Simulation summary

Compound & Space group & Method & Result \\
\hline
tetragonal HfZr4Zn5 & P4/mmm, #123 & DFT-PBEsol & density of states within about 0.2 eV of the Fermi level 0.274 states/eV per atom; shear modulus (Hill average) 51.30 GPa; Young's modulus (Hill average) 134.8 GPa; elastic constant C11 155.8 GPa; elastic constant C12 101.8 GPa; elastic constant C13 103.1 GPa \\
γ-Cu3SbS3 & - & r2SCAN, of the electrons alone, at long wavelengths & birefringence 0.309; refractive index 3.116 \\